SrNi2O3 (space group Cmmm); GGA-PBEsol (remark: doubtful; another spin order may be lower); net magnetic moment 0.78 μB/formula unit
Gd-211 (space group #62); GGA-PBE (remark: in its own antiferromagnetic order); net magnetic moment 0.00 μB/formula unit
BeCdZn2P8 (space group #5); r2SCAN+rVV10; net magnetic moment 0.00 μB/formula unit
CuAlP2S6 (space group #5); r2SCAN+rVV10; net magnetic moment 0.00 μB/formula unit
silver monoxide (space group #14); HSE; net magnetic moment 0.00 μB/formula unit
Sr2Ti6O13 (space group #12); r2SCAN+U; net magnetic moment 0.00 μB/formula unit
Pd3RhO6 (space group #65); r²SCAN; net magnetic moment 0.00 μB/formula unit
YB2C2 (space group #127); r²SCAN; net magnetic moment 0.00 μB/formula unit
Ag2CrInO4 (space group #12); optB86b-vdW+U (remark: not the ground state); net magnetic moment 0.00 μB/formula unit
Fe3Ni5B4 (space group #6); GGA-PBE (remark: another spin order may be lower); net magnetic moment 6.71 μB/formula unit
MnNi5Ga4 (space group #123); optB86b-vdW (remark: another spin order may be lower); net magnetic moment 4.09 μB/formula unit
fluorite-type platinum dialuminide; GGA-PBE; net magnetic moment 0.00 μB/formula unit